compound  space group  case  method  peak n-type ZT at 600 K with the lattice thermal conductivity scaled from 300 K
Cu2ZnGeTeS3  #1  temperature: 300  derived from AMSET without the carriers' screening of phonons (r²SCAN's bands fitted to HSE06's, with spin-orbit coupling), and from the phonons' Boltzmann equation (r²SCAN)  0.232